{"compound": "monoclinic MgMnCu4Si2S8", "space_group": "Pm", "method": "mBJ", "remark": "another spin order may be lower", "magnetic moment per formula unit [μB]": 5.00}